According to r2SCAN meta-GGA, O7ScVW in No. 14 has an E_f of -2.78 eV/atom.

According to r²SCAN+rVV10, CuAu-I-type AsGa2Sb has an E_f of -0.29 eV/atom.

At the r2SCAN meta-GGA level, Al4La3Si2 in No. 12 shows an E_f of -0.67 eV/atom.

At the HSE06 hybrid DFT level, PdIn2Br4Cl2 in I4/mmm shows an E_f of -0.59 eV/atom.

At the revTPSS level, F6SbSc in No. 148 (remark: doubtful: it includes the strain energy of another functional's geometry) shows an E_f of -3.06 eV/atom.

At the SevenNet-0 (machine-learned potential) level, magnesium germanium nitride in No. 166 shows an E_f of -0.38 eV/atom.

At the r2SCAN meta-GGA level, As2Mo9Sb2Ta4 in No. 12 (NM calculation) shows an E_f of -0.14 eV/atom.

According to RPA@r²SCAN, dihafnium silicide in No. 194 has an E_f of -0.42 eV/atom. In experiments on Hf2Si (I4/mcm), the formation enthalpy is -188.3 kJ/mol, or -0.6505 eV/atom.

At the r2SCAN meta-GGA level, SbScY in No. 129 shows an E_f of -1.01 eV/atom.

According to revTPSS, zirconium germanate in No. 88 has an E_f of -2.60 eV/atom.

According to rVV10, Hf6Se3Te in No. 38 has an E_f of -0.78 eV/atom.

According to r2SCAN meta-GGA, Co3RhIn4 in Im-3m has an E_f of -0.01 eV/atom.

At the r2SCAN meta-GGA level, COSc6Sn2 in No. 225 shows an E_f of -1.28 eV/atom.

At the LAK level, C2GeSi5 in No. 25 shows an E_f of 0.28 eV/atom.

According to r2SCAN meta-GGA, BaCaIr4 in No. 216 has an E_f of -0.26 eV/atom.

At the r²SCAN+rVV10 level, Ca2GeI2Sr in No. 12 shows an E_f of -1.26 eV/atom.

At the r2SCAN meta-GGA level, Ca2IrAg in P4/mmm shows an E_f of -0.29 eV/atom.

According to PET-OMAD-S (machine-learned potential), Nb3W4 in No. 166 has an E_f of -0.04 eV/atom.

According to r2SCAN meta-GGA, GaSi2Ti8 in No. 12 has an E_f of -0.44 eV/atom.

According to DFT (PBEsol), AlBCu2O4 in No. 82 has an E_f of -1.72 eV/atom.

At the r²SCAN+rVV10 level, Cl6CsCuI in No. 1 shows an E_f of -0.93 eV/atom.

At the r²SCAN+U level, Au4O5W in No. 82 shows an E_f of -0.75 eV/atom.

According to r²SCAN+rVV10, LiYNpS4 in Imma has an E_f of -1.97 eV/atom.

According to HSE06 hybrid DFT, AgCu6Ni in No. 10 has an E_f of 0.08 eV/atom.

At the r2SCAN meta-GGA level, Hf6In2Zn in No. 189 shows an E_f of -0.17 eV/atom.

At the DFT-LDA level, CoPbSc2 in No. 123 shows an E_f of -0.41 eV/atom.

According to r2SCAN meta-GGA, In2Pd9Zn in No. 123 has an E_f of -0.42 eV/atom.

According to r²SCAN+U, RbPuCl5 in C2/c has an E_f of -2.10 eV/atom.

At the PET-OMat-S (machine-learned potential) level, HfNb2Sc in No. 35 shows an E_f of 0.12 eV/atom.

At the r2SCAN meta-GGA level, Ca2Ge3Ni4Pt in No. 115 shows an E_f of -0.51 eV/atom.

According to DFT-LDA, CdCu4Ni in No. 123 has an E_f of 0.05 eV/atom.

At the HSE06 hybrid DFT level, nickel orthoborate kotoite shows an E_f of -1.97 eV/atom.